Formula	Symmetry	System	Functional	Remark	Result
iron antimonide (Fe$_{3}$Sb)	Fm$\bar{3}$m	-	r2SCAN	-	unscreened plasma energy of the conduction electrons 5.65 eV; energy of the lowest plasmon mode 19.84 eV; −Re(ε)/Im(ε) at a wavelength of 633 nm 0.21; opaque-surface solar absorptance α$_{sol}$ 41 %; T$_{vis}$ of a 10 nm film 29 %; mean interband ε″ (800–2500 nm) 13
barium cerium sulfide (Ba$_{4}$CeS$_{6}$)	R$\bar{3}$c	-	r2SCAN+rVV10	-	principal component of the electric field gradient at the cerium site -1.03 ×10²¹ V/m²; electric field gradient asymmetry η at the cerium nucleus 0.00; principal component of the electric field gradient at the sulfur site 1.27 ×10²¹ V/m²; electric field gradient asymmetry η at the sulfur nucleus 0.66; absolute value of the nuclear quadrupole coupling constant of sulfur 2.12 MHz; highest ν$_{NQR}$(S) 1.14 MHz
Cr2TiN2	C2/m	double counting: following, bands: pbesol, kelvin: 600	PBEsol+DMFT at 600 K	-	relative DMFT spectral weight of the magnetic ions at the poorer gap edge (taken as 0 for no gap or a gap set by a wide band) 0.00 %
strontium gallium oxide (SrGa$_{4}$O$_{7}$)	C2/c	(100) surface plane	r2SCAN	perhaps lowered by a distortion	surface energy 1.06 J m-2
intermetallic Ca$_{2}$PtGa$_{2}$	C2/m	-	r2SCAN	metallic, and in good metals electrons carry most of the heat	bulk-to-shear modulus ratio 2.31; longitudinal wave velocity 3.80 km s⁻¹; transverse elastic wave velocity v$_{t}$ 1.99 km s⁻¹; average elastic wave velocity v$_{m}$ 2.23 km s⁻¹; T$_{Debye}$ 235 K; glass limit of κ$_{lat}$ 0.54 W/(m K)
Ag$_{2}$Ti$_{2}$VO$_{10}$P	C2	-	HSE06	-	calculated E$_{g}$^dir 2.92 eV
Fe (110)/MoSe$_{2}$ (0001) junction	-	-	r2SCAN+rVV10	this method failed a lab check: work of separation	work of separation 1.35 J m-2
CuAuGa2O4	P-6m2	O vacancy, site 2h at 1/3 2/3 0.32, in the growth that favours it most	r2SCAN with HSE06 band edges	further charges may be stable	E$_{form}$ at the VBM (q = 0) 1.77 eV
C$_{24}$H$_{18}$N$_{4}$O$_{6}$PdS$_{2}$	P$\bar{1}$	-	r2SCAN+rVV10	-	d$_{NN}$(H–C) 1.08 Å; d$_{NN}$(C–O) 1.23 Å; d$_{NN}$(N–C) 1.34 Å; nearest-neighbour C–C distance 1.38 Å; d$_{NN}$(O–S) 1.44 Å; d$_{NN}$(N–Pd) 2.01 Å
YPSe$_{3}$S	P$\bar{1}$	-	r2SCAN+rVV10	without LO-TO splitting	highest Γ-point phonon frequency 581 1/cm
zirconium antimonide (Zr$_{2}$Sb)	Pnma	-	r2SCAN	-	color coordinate L* 75; redness (a*) 0.00; yellowness (b*) 2; CIELAB chroma C* 2
Zr2AuGa2	P4/mbm	-	r2SCAN	-	E$_{f}$ -0.69 eV per atom
C54 TiGe$_{2}$	-	-0.5% biaxial strain in the (001) plane	PET-MAD-S 1.6 (machine-learned potential)	-	elastic strain energy 0.355 meV atom⁻¹; average in-plane stress (tensile positive) -0.696 GPa
intermetallic TaNb$_{8}$	I4/mmm	Au in dilute solid solution	r2SCAN	-	solution energy of Au -0.79 eV; solution enthalpy ΔH$_{sol}$ of Au at the solid solubility limit 0.10 eV; Au solute misfit volume ΔV -2.3 Å3
MgCdCr4O8	F-43m	-	r2SCAN+U	-	splitting between the top valence band and the next same-spin band 0.01 eV
rubidium calcium arsenide (RbCaAs)	P4/nmm	-	r2SCAN+rVV10	-	energy above the convex hull 0.0 meV atom⁻¹; cohesive energy 3.08 eV per atom; ρ$_{calc}$ 3.23 g/cc
KLuP2O7	P21/c	at 300 K	r2SCAN	-	polycrystalline lattice thermal conductivity (100 nm grain size) 0.73 W/(m K); C$_{V}$ per unit volume 1.85 MJ/(m³ K)
HfFeNiSi2	Cccm	-	r2SCAN	-	DOS within ~0.2 eV of E$_{F}$ 0.467 states/eV per atom
Mg$_{3}$Cd$_{3}$Se$_{5}$Te	Cm	-	AM05	doubtful: it includes the strain energy of another functional's geometry	E$_{f}$ -0.83 eV per atom
Ba$_{3}$As$_{2}$P	P$\bar{6}$2m	-	PBEsol	without LO-TO splitting	highest Γ-point phonon frequency 416 1/cm
palladium tin telluride (Pd$_{12}$Sn$_{3}$Te)	P4/mmm	-	r2SCAN	-	mean Pd Bader volume 16.1 Å3; mean Sn Bader volume 15.6 Å3; mean Te Bader volume 19.3 Å3
monoclinic NbAlO$_{4}$	-	W substituting for Nb (W$_{Nb}$)	DD-RSH-CAM	-	(+1/0) level relative to the valence band maximum 3.99 eV; (+1/0) level's depth below the conduction band minimum 2.24 eV
iridium silicide (Ir$_{7}$Si)	Fm$\bar{3}$m	-	r2SCAN	-	real permittivity ε′ at 633 nm -8.5; absorptive part ε$_{2}$ of the complex permittivity for 633 nm light 35
yttrium scandium oxide (Y$_{3}$ScO$_{6}$)	Ia$\bar{3}$	pair: Sc Y	PET-MAD, in a cluster expansion on structures that the potential relaxed and DFT didn't	-	ordering energy ΔE$_{ord}$ (CE trained on ML potential energies) 2 meV atom⁻¹
Al$_{2}$In$_{4}$AsSb$_{5}$	P3m1	-	AM05	-	volume per atom 31.9 Å³/atom
Cu$_{3}$Sn (100)/Ta$_{2}$O$_{5}$ (100) junction	-	-	r2SCAN+rVV10	-	shortest nearest-neighbor distance across the interface 2.07 Å; interfacial dipole energy 0.07 eV
luzonite-type In$_{0.25}$Ga$_{0.75}$N	-	H in an interstitial position (H$_{i}$)	r2SCAN with HSE06 band edges	-	(+1/0) level relative to the valence band maximum 2.13 eV; (+1/0) level's depth below the conduction band minimum 0.02 eV
Li3TaO4	P2/c	electrons	HSE06+SOC	-	thermoelectric power at 600 K and a carrier density of 1e+18 cm⁻³ -722 uV/K; thermoelectric power at 600 K and a carrier density of 1e+19 cm⁻³ -525 uV/K; thermoelectric power at 600 K and a carrier density of 1e+20 cm⁻³ -331 uV/K; thermoelectric power at 600 K and a carrier density of 1e+21 cm⁻³ -157 uV/K
rubidium silver plutonium sulfide (Rb$_{3}$AgPu$_{2}$S$_{6}$)	C2/m	-	r2SCAN+rVV10	-	m*$_{h}$ (8° off [10$\bar{1}$]) 1.7 m0; hole eff. mass (b direction) 3.0 m0; effective hole mass m$_{h}$ parallel to [101] 17 m0
XeIF$_{7}$ (001)/CaZnF$_{4}$ (001) junction	-	-	r2SCAN+rVV10	-	work of separation 0.153 J m-2; shortest nearest-neighbor distance across the interface 2.56 Å; interfacial dipole energy -0.511 eV
CdGa4Bi4S	R3m	-	r2SCAN+rVV10	-	opaque-surface solar absorptance α$_{sol}$ 57 %; T$_{vis}$ of a 10 nm film 36 %; hyperbolic bandwidth 0.00 eV; mean interband ε″ (800–2500 nm) 10
LaY3O6	C2	self-trapped hole	r2SCAN	-	polaron stabilization energy 0.58 eV; energy level above the valence band maximum 1.55 eV; lattice deformation energy 0.97 eV